PBEsol+DMFT at 600 K with a fixed double counting, paramagnetic gives Ta3WMo (space group C2/m) a DMFT bandgap E_g in the PM phase of 0.0 eV, a m*/m_band (DMFT) of 1.02, a γ per formula unit (DMFT) of 9.2 mJ/(mol K²), a maximum DMFT instantaneous local moment √⟨m_z²⟩ of 1.71 Bohr magnetons and a largest long-lived local moment along one axis in paramagnetic DMFT of 0.07 Bohr magnetons.
r²SCAN+DMFT at 600 K, paramagnetic predicts that trigonal Ni18AlO38 (space group P-3) (double counting: following, bands: r2scan, kelvin: 600) has a DMFT bandgap E_g in the PM phase of 0.0 eV, a m*/m_band (DMFT) of 1.08, a γ per formula unit (DMFT) of 59.5 mJ/(mol K²), a largest long-lived local moment along one axis in paramagnetic DMFT of 0.04 Bohr magnetons and a maximum DMFT instantaneous local moment √⟨m_z²⟩ of 1.18 Bohr magnetons.
PBEsol+DMFT at 600 K with a fixed double counting, paramagnetic gives orthorhombic Ti10Al3Sb3 (space group Fmm2) (double counting: fixed, bands: pbesol, kelvin: 600) a DMFT bandgap E_g in the PM phase of 0.0 eV, a m*/m_band (DMFT) of 1.25, a γ per formula unit (DMFT) of 33.6 mJ/(mol K²), a largest long-lived local moment along one axis in paramagnetic DMFT of 0.23 Bohr magnetons and a maximum DMFT instantaneous local moment √⟨m_z²⟩ of 1.68 Bohr magnetons.
PBEsol+DMFT at 600 K with a fixed double counting, paramagnetic gives tetragonal RuIr2O6 (space group P4_2/mnm) (double counting: fixed, bands: pbesol, kelvin: 600) a DMFT bandgap E_g in the PM phase of 0.0 eV, a m*/m_band (DMFT) of 1.19, a γ per formula unit (DMFT) of 17.5 mJ/(mol K²), a largest long-lived local moment along one axis in paramagnetic DMFT of 0.41 Bohr magnetons and a maximum DMFT instantaneous local moment √⟨m_z²⟩ of 1.51 Bohr magnetons.
PBEsol+DMFT at 600 K with a fixed double counting, paramagnetic gives Cr4ZnGaC2 (space group P63/mmc) (double counting: fixed, bands: pbesol, kelvin: 600) a DMFT bandgap E_g in the PM phase of 0.0 eV, a m*/m_band (DMFT) of 1.76, a γ per formula unit (DMFT) of 36.5 mJ/(mol K²), a largest long-lived local moment along one axis in paramagnetic DMFT of 0.88 Bohr magnetons and a maximum DMFT instantaneous local moment √⟨m_z²⟩ of 2.18 Bohr magnetons.
PBEsol+DMFT at 600 K with a fixed double counting, paramagnetic predicts that trigonal Ti3Tc2Sn (space group P-3m1) (double counting: fixed, bands: pbesol, kelvin: 600) has a DMFT bandgap E_g in the PM phase of 0.0 eV, a m*/m_band (DMFT) of 1.14, a γ per formula unit (DMFT) of 3.7 mJ/(mol K²), a largest long-lived local moment along one axis in paramagnetic DMFT of 0.06 Bohr magnetons and a maximum DMFT instantaneous local moment √⟨m_z²⟩ of 1.64 Bohr magnetons.
r²SCAN+DMFT at 600 K, paramagnetic predicts that tetragonal BaNdV2O6 (space group P4/mmm) (double counting: following, bands: r2scan, kelvin: 600) (remark: 4f levels left out; 4f moments left out) has a DMFT bandgap E_g in the PM phase of 0.0 eV, a largest long-lived local moment along one axis in paramagnetic DMFT of 0.99 Bohr magnetons and a maximum DMFT instantaneous local moment √⟨m_z²⟩ of 1.75 Bohr magnetons.
PBEsol+DMFT at 600 K with a fixed double counting, paramagnetic predicts that cubic NiPd6Te (space group Fm-3m) (double counting: fixed, bands: pbesol, kelvin: 600) has a DMFT bandgap E_g in the PM phase of 0.0 eV, a largest long-lived local moment along one axis in paramagnetic DMFT of 0.80 Bohr magnetons and a maximum DMFT instantaneous local moment √⟨m_z²⟩ of 1.05 Bohr magnetons.
PBEsol+DMFT at 600 K with a fixed double counting, paramagnetic gives cubic Co6RhPt (space group Fm-3m) (double counting: fixed, bands: pbesol, kelvin: 600) a DMFT bandgap E_g in the PM phase of 0.0 eV, a m*/m_band (DMFT) of 2.30, a γ per formula unit (DMFT) of 124.7 mJ/(mol K²), a largest long-lived local moment along one axis in paramagnetic DMFT of 0.90 Bohr magnetons and a maximum DMFT instantaneous local moment √⟨m_z²⟩ of 1.69 Bohr magnetons.
PBEsol+DMFT at 600 K with a fixed double counting, paramagnetic predicts that orthorhombic TiMoB2 (space group Amm2) has a DMFT bandgap E_g in the PM phase of 0.0 eV, a m*/m_band (DMFT) of 1.10, a γ per formula unit (DMFT) of 1.8 mJ/(mol K²), a maximum DMFT instantaneous local moment √⟨m_z²⟩ of 1.72 Bohr magnetons and a largest long-lived local moment along one axis in paramagnetic DMFT of 0.00 Bohr magnetons.
r²SCAN+DMFT at 600 K with a fixed double counting, paramagnetic predicts that TiFe2ZnC2 (space group P63/mmc) (double counting: fixed, bands: r2scan, kelvin: 600) has a DMFT bandgap E_g in the PM phase of 0.0 eV, a m*/m_band (DMFT) of 1.50, a γ per formula unit (DMFT) of 23.9 mJ/(mol K²), a largest long-lived local moment along one axis in paramagnetic DMFT of 0.40 Bohr magnetons and a maximum DMFT instantaneous local moment √⟨m_z²⟩ of 1.74 Bohr magnetons.
r²SCAN+DMFT at 600 K with a fixed double counting, paramagnetic predicts that tetragonal Ti5Co8Rh2In5 (space group I4/mmm) has a DMFT bandgap E_g in the PM phase of 0.0 eV and a maximum DMFT instantaneous local moment √⟨m_z²⟩ of 1.56 Bohr magnetons.
r²SCAN+DMFT at 600 K with a fixed double counting, paramagnetic predicts that Co3MoN4 (space group R3m) has a DMFT bandgap E_g in the PM phase of 0.0 eV, a maximum DMFT instantaneous local moment √⟨m_z²⟩ of 1.66 Bohr magnetons and a largest long-lived local moment along one axis in paramagnetic DMFT of 0.63 Bohr magnetons.
r²SCAN+DMFT at 600 K with a fixed double counting, paramagnetic predicts that Sc8Fe3Ru4 (space group Pm-3m) (double counting: fixed, bands: r2scan, kelvin: 600) has a DMFT bandgap E_g in the PM phase of 0.0 eV, a m*/m_band (DMFT) of 1.28, a γ per formula unit (DMFT) of 43.9 mJ/(mol K²), a largest long-lived local moment along one axis in paramagnetic DMFT of 0.49 Bohr magnetons and a maximum DMFT instantaneous local moment √⟨m_z²⟩ of 1.66 Bohr magnetons.